Compound & Space group & Method & Remark & Total magnetic moment [μB/formula unit] \\
\hline
monoclinic BaRu$_{3}$O$_{9}$ (barium ruthenium oxide) & No. 11 & r2SCAN & - & 0.00 \\
tetragonal Sn$_{3}$Mn$_{10}$Ca$_{4}$K$_{6}$Sb$_{7}$ & No. 99 & r2SCAN & - & 0.00 \\
orthorhombic Sr$_{2}$Co$_{2}$CuO$_{5}$ (strontium cobalt copper oxide) & No. 38 & optPBE-vdW & another spin order may be lower & 3.64 \\
orthorhombic Zr$_{3}$SnO$_{8}$ (zirconium tin oxide) & No. 42 & r2SCAN+rVV10 & - & 0.00 \\